Formula & Space group & Case & Functional & Result & experiment \\
\hline
K2CdSiO4 & I-4 & - & DFT-r2SCAN & density 3.73 g/cc; decomposition energy (negative if stable) 8 meV atom⁻¹; cohesive energy per atom 4.56 eV per atom & - \\
Ti6RhTe & Pm-3 & - & DFT-PBE & density 6.43 g/cc; decomposition energy (negative if stable) 40 meV atom⁻¹; cohesive energy per atom 5.37 eV per atom; density of states at the Fermi level 1.00 per eV per atom & - \\
Fe2BS & P63/mmc & - & DFT-r2SCAN & density 5.67 g/cc; decomposition energy (negative if stable) 388 meV atom⁻¹; cohesive energy per atom 4.64 eV per atom; density of states at the Fermi level 0.33 per eV per atom & - \\
PTeO4F & Ima2 & - & r2SCAN+rVV10 & density 4.07 g/cc; decomposition energy (negative if stable) 47 meV atom⁻¹; cohesive energy per atom 4.54 eV per atom & - \\
ordered Hf0.5Zr0.5BeB & Pmmm & - & DFT-r2SCAN & density 7.43 g/cc; cohesive energy per atom 5.95 eV per atom; density of states at the Fermi level 0.45 per eV per atom & - \\
Sc4PtB2As & I4/mcm & - & DFT-r2SCAN & density 6.20 g/cc; cohesive energy per atom 5.56 eV per atom; density of states at the Fermi level 0.489 per eV per atom & - \\
RhPd4Zn5 & P4/mmm & - & DFT-r2SCAN & density 10.32 g/cc; decomposition energy (negative if stable) 11 meV atom⁻¹; cohesive energy per atom 3.50 eV per atom; density of states at the Fermi level 0.27 per eV per atom & - \\
tetragonal Ba2YCu3O6 & - & - & DFT-r2SCAN & density 6.13 g/cc; decomposition energy (negative if stable) -14 meV atom⁻¹; cohesive energy per atom 5.21 eV per atom & density 6.19 g/cm³ (tetragonal oxygen-defect perovskite, single crystal, X-ray density from cell, single-crystal X-ray diffraction) \\
NaBeP & P63/mmc & - & DFT-r2SCAN & density 2.04 g/cc; cohesive energy per atom 3.34 eV per atom & - \\
H3SCl & R3m & - & r2SCAN+D4 & density 1.73 g/cc; decomposition energy (negative if stable) -7 meV atom⁻¹ & - \\
V6NiSn & Pm-3 & - & DFT-r2SCAN & density 7.24 g/cc; decomposition energy (negative if stable) 97 meV atom⁻¹; cohesive energy per atom 4.55 eV per atom; density of states at the Fermi level 0.86 per eV per atom & - \\
Lu2B2N & R-3m & non-spin-polarized & DFT-r2SCAN & density 10.71 g/cc; cohesive energy per atom 6.40 eV per atom; density of states at the Fermi level 0.211 per eV per atom & - \\